Calculated properties

Formula & Symmetry & Theory & Remark & Result \\
\hline
YMn3Al2Ga2O12 & No. 12 & SevenNet-0 (machine-learned potential) & not the ground state & conventional cell volume 397.7 Å³; number of formula units Z 2 \\
OsW11O36 & No. 99 & HSE06 & - & conventional cell volume 663.8 Å³; number of formula units Z 1; volume per atom 13.83 Å³ \\
PtAgC4N4 & No. 63 & r2SCAN+rVV10 & - & conventional cell volume (40 atoms) 702.6 Å³ \\
PdZn5 & No. 189 & r2SCAN & - & conventional cell volume 83.51 Å³; number of atoms in the cell 6; volume per atom 13.92 Å³ \\
Ti3Mo5 & No. 123 & r2SCAN & - & conventional cell volume 125.9 Å³; number of atoms in the cell 8; volume per atom 15.74 Å³ \\
Ti2MoC2 & No. 12 & r2SCAN & - & conventional cell volume (Z = 4) 236.6 Å³ \\
MnPt6In & P4/mmm & r2SCAN & - & conventional cell volume (Z = 1) 124.9 Å³ \\
La3ZnCdSn2 & No. 44 & MS0 & - & conventional cell volume (Z = 2) 408.8 Å³ \\
Ti4MnPd3 & P4/mmm & r2SCAN & - & conventional cell volume (Z = 1) 118.8 Å³; volume per atom 14.84 Å³ \\
AlVO4 & No. 13 & WC & - & conventional cell volume 109.9 Å³; number of atoms in the cell 12 \\
CuAg2C3N3S3 & Cm & BEEF-vdW & - & conventional cell volume (24 atoms) 528.7 Å³ \\
AlCu2InO4 & No. 164 & PBE+D3(BJ) & - & conventional cell volume 96.14 Å³; number of atoms in the cell 8 \\
Ni3AgBi & No. 187 & LDA & - & conventional cell volume 76.06 Å³; number of atoms in the cell 5 \\
LaCuSi & No. 194 & PBEsol & - & conventional cell volume (6 atoms) 124.3 Å³ \\
Sc2BGe2 & No. 139 & WC & - & conventional cell volume 181.6 Å³; number of formula units Z 2 \\
K2ZnI2Br2 & Ama2 & r2SCAN+rVV10 & - & conventional cell volume (Z = 4) 996.8 Å³; volume per atom 35.60 Å³ \\
LiGaSSe & No. 187 & PBE+D3(BJ) & - & conventional cell volume 176.6 Å³; number of formula units Z 2 \\
AgZn2I5 & No. 1 & r2SCAN & - & conventional cell volume 307.1 Å³; number of atoms in the cell 8; volume per atom 38.39 Å³ \\
Ca7Sb3N2 & No. 65 & r2SCAN & - & conventional cell volume 580.3 Å³; number of formula units Z 2; volume per atom 24.18 Å³ \\
ZnInGaSe4 & No. 82 & r2SCAN & - & conventional cell volume 359.7 Å³; number of formula units Z 2 \\
PbZrO3 & No. 129 & HSE06 & - & conventional cell volume 150.6 Å³; number of atoms in the cell 10 \\
Sr2Au3Ga & No. 25 & PET-OMAD-S (machine-learned potential) & - & conventional cell volume (6 atoms) 146.2 Å³ \\
Sr2Cu2Ga & Immm & r2SCAN & - & conventional cell volume 241.7 Å³; number of atoms in the cell 10 \\
hcp Cd & No. 194 & r2SCAN & - & conventional cell volume (2 atoms) 44.03 Å³; volume per atom 22.02 Å³ \\
CsNa5Te3 & No. 63 & r2SCAN+rVV10 & - & conventional cell volume 1201 Å³; number of formula units Z 4; volume per atom 33.37 Å³ \\
TaNiP & No. 62 & r2SCAN & - & conventional cell volume (Z = 4) 152.9 Å³ \\
CuAlSn2P4 & No. 82 & r2SCAN & - & conventional cell volume 352.5 Å³; number of formula units Z 2 \\
Li5MnF8 & Cmmm & PBE+U & - & conventional cell volume 293.7 Å³; number of formula units Z 2 \\
CsPaF6 & No. 194 & r2SCAN & - & conventional cell volume (16 atoms) 532.2 Å³; volume per atom 33.26 Å³ \\
PtCdSeTe & P4/mmm & PBEsol & - & conventional cell volume 86.21 Å³; number of atoms in the cell 4; volume per atom 21.55 Å³ \\
HfTiNiSi3 & No. 38 & HSE12s & - & conventional cell volume (Z = 2) 178.2 Å³ \\
HfSn3Se8 & P-3m1 & LDA & - & conventional cell volume (12 atoms) 296.0 Å³ \\